Simulation summary

With DFT-r2SCAN, we obtain for hexagonal Al$_3$NbN$_4$ (space group P6$_3$/mmc, hexagonal) a r2SCAN high-frequency relative permittivity of 8.07.
Calculations on hexagonal TbHBr$_2$ (space group P6$_3$/mmc, hexagonal) with DFT-r2SCAN yield a r2SCAN high-frequency relative permittivity of 4.01.